Simulation summary

According to r2SCAN, Hf<sub>5</sub>Al<sub>2</sub>C<sub>3</sub> in R-3m has an elastic compliance sum S<sub>11</sub> + S<sub>12</sub> at 0 K of 2.71 1/TPa, a compliance coefficient S13 (0 K) of -0.68 1/TPa and a compliance coefficient S33 (0 K) of 3.86 1/TPa.